At the SOGGA level, tantalum iron phosphide (Ta₄FeP) (P4/mcc) shows an electronic density of states near the Fermi level (within about 0.4 eV) of 0.829 states/eV per atom. According to r2SCAN meta-GGA, La4AgPdSn8 (Cm) has an electronic density of states near the Fermi level (within about 0.4 eV) of 0.352 states/eV per atom. At the HSE06 hybrid DFT level, FeSn₂ intermetallic (Fddd) shows an electronic density of states near the Fermi level (within about 0.4 eV) of 0.332 states/eV per atom, a spin polarization near the Fermi level of -1.75 % and a max. atomic spin moment m_s of 2.969 Bohr magnetons. When FeSn2 (C16 (CuAl2 type), I4/mcm) is measured, the ordered moment is 1.64 μB (for Fe, 5 K). At the r2SCAN+SOC level, B_{C} (site 1 of 3) in titanium tungsten aluminum carbide (Ti₂W₂AlC₃) (P6₃mc) (16.7% B doping) shows an electronic density of states near the Fermi level (within about 0.4 eV) of 0.243 states/eV per atom. According to DFT-LDA, Pt₂Co intermetallic (I4/mmm) has an electronic density of states near the Fermi level (within about 0.4 eV) of 1.122 states/eV per atom, a spin polarization near the Fermi level of -29.97 %, a max. atomic spin moment m_s of 1.891 Bohr magnetons, a magneto-crystalline anisotropy energy per atom (positive values indicate an easy axis) of -0.337 meV atom⁻¹, a K_u of -4.045 MJ/m³ and an orbital moment m_orb of the most strongly magnetic element of 0.036 Bohr magnetons. According to vdW-DF-cx, ordered ZrPtTeS₀.₅Se₂.₅ (Pm) has an electronic density of states near the Fermi level (within about 0.4 eV) of 0.181 states/eV per atom. At the GGA-PBEsol level, neutral Si_{As} in ordered CdSn₀.₅Si₀.₅As₂ (I-42m) (periodic cell with 32 atoms) shows an electronic density of states near the Fermi level (within about 0.4 eV) of 0.219 states/eV per atom. At the WC level, LaNi (P63/mmc) shows an electronic density of states near the Fermi level (within about 0.4 eV) of 0.963 states/eV per atom.